Computed values

Task: estimate the rev-vdW-DF2 result for Cs₂(O₂)Br (space group C2/m, no. 12) (remark: the magnetic order is undecided).
Answer: net moment 0.2 μB per atom

Q: What does r²SCAN give for double perovskite Ba₂CaIrO₆?
A: The net moment is 0.0 μB per atom.

Q: What does r2SCAN+U give for Ba₂CeTaO₆ (space group C2/m, no. 12)?
A: The net moment is 0.1 μB per atom.

Task: estimate the HSE06 result for Cu4PdO5 (space group Cccm).
Answer: net moment 0.0 μB per atom

Task: estimate the r²SCAN result for Eu₂Zn₂P₃ (space group C2/m, no. 12).
Answer: net moment 2.0 μB per atom

Task: estimate the HSE06 result for Mg₂AlGeAs₃Te (space group P2₁, no. 4).
Answer: net moment 0.0 μB per atom

Task: estimate the r2SCAN+rVV10 result for Rb₂TaCl₆ (space group I4/mmm, no. 139).
Answer: net moment 0.0 μB per atom

Q: What does PBEsol give for Zn₄B₆O₁₃ (space group I-43m, no. 217)?
A: The net moment is 0.0 μB per atom.

Q: What does BEEF-vdW give for IrNi11 (space group P-62m)?
A: The net moment is 0.7 μB per atom.

Task: estimate the r²SCAN result for Ni₄Co₂AuIn₃ (space group Pm, no. 6) (+1.5% biaxial strain in the (001) plane, other dimensions held).
Answer: net moment 0.5 μB per atom

Task: estimate the r2SCAN+U result for CoRh₃O₆ (space group P-3m1, no. 164) (remark: the magnetic order is undecided).
Answer: net moment 0.0 μB per atom

Task: estimate the r²SCAN result for MnFeB (space group C2/m).
Answer: net moment 0.0 μB per atom

Q: What does r2SCAN+rVV10 give for C₂₂H₃₄Co₂N₂O₂₀ (space group P-1, no. 2)?
A: The net moment is 0.0 μB per atom.

Task: estimate the HISS result for the (100) surface plane of Fe₄Pt₄Ni (space group I4/mmm, no. 139) (16.1 Å film).
Answer: net moment 1.7 μB per atom

Q: What does MGGAC give for 1T-VSe₂ (space group P-3m1, no. 164) (+2% uniaxial strain along [0001])?
A: The net moment is 0.4 μB per atom.

Q: What does r2SCAN+U give for Ca₈Mn₅Ti₃O₂₃ (space group Pmm2, no. 25)?
A: The net moment is 0.4 μB per atom.

Task: estimate the HSE06 result for RuVO3 (space group R-3) (remark: doubtful).
Answer: net moment 0.2 μB per atom

Q: What does r²SCAN give for NbFeGe (space group P4/nmm, no. 129)?
A: The net moment is 0.0 μB per atom.

Task: estimate the HISS result for Ti₇Sn (space group I4/mmm, no. 139).
Answer: net moment 0.4 μB per atom

Task: estimate the r2SCAN+rVV10 result for C₂₂H₂₂N₄NiO₄ (space group P-1, no. 2).
Answer: net moment 0.0 μB per atom

Q: What does r²SCAN give for FeNi₆Sb (space group P4/mmm, no. 123)?
A: The net moment is 0.0 μB per atom.

Task: estimate the r2SCAN+rVV10 result for Mn₆GePo₄ (space group P4/nmm, no. 129).
Answer: net moment 0.0 μB per atom

Task: estimate the r²SCAN result for Ba2IrAu (space group P-3m1).
Answer: net moment 0.0 μB per atom

Task: estimate the r2SCAN+rVV10 result for Ge₅Se₆ (space group C2/m, no. 12).
Answer: net moment 0.0 μB per atom